Calculated properties

When S2Zr (P-3m1) is measured, the linear thermal expansion coefficient is 11.7 10⁻⁶/K (300 to 1273 K), the heat capacity is 68.8 J/(mol K) (298 K) and the standard entropy is 18.7 cal/(mol K) (298 K).
Q: What does r2SCAN give for S₂Zr (Fd-3m)?
A: The α_V/3 (300 K) is 9.963 ppm/°C, the macroscopic Grüneisen parameter at 300 K is 0.845, the constant-pressure heat capacity at 300 K is 68.16 J/(mol K) and the 298.15 K entropy is 85.08 J/(mol K).

Task: estimate the PBEsol result for CuPd (R-3m).
Answer: α_V/3 (300 K) 11.85 ppm/°C, α_⊥c(300 K) 11.50 ppm/°C, linear thermal expansion coefficient parallel to the c axis at 300 K 12.56 ppm/°C, macroscopic Grüneisen parameter at 300 K 2.170, constant-pressure heat capacity at 300 K 49.08 J/(mol K) and 298.15 K entropy 68.10 J/(mol K)

Q: What does PBEsol give for SeTi (P4/mmm)?
A: The α_V/3 (300 K) is 15.81 ppm/°C, the macroscopic Grüneisen parameter at 300 K is 2.465, the constant-pressure heat capacity at 300 K is 49.88 J/(mol K) and the 298.15 K entropy is 66.18 J/(mol K).

When CaO4W (I41/a) is measured, the linear thermal expansion coefficient is 14.1 10⁻⁶/K (scheelite, polycrystal, 298 to 1123 K, dilatometry), the Grüneisen parameter is 1.177 (tetragonal, 293 K, Hill average of measured adiabatic single-crystal elastic constants), the heat capacity is 116 J/(mol K) (scheelite, 292 to 323 K) and the standard entropy is 126.4 J/(mol K) (single crystal, 298 K).
Q: What does PBEsol give for tetragonal CaO₄W?
A: The α_V/3 (300 K) is 10.70 ppm/°C, the macroscopic Grüneisen parameter at 300 K is 1.064, the constant-pressure heat capacity at 300 K is 114.66 J/(mol K) and the 298.15 K entropy is 129.84 J/(mol K).